Simulation summary

Crystal	Symmetry	System	Functional	E_ads of OH (HSE06) [eV]
TlSrPb3V3O12	P-1	(001) surface, slab: large	the study of adsorption in HSE06 (starting from r2SCAN's structures)	2.04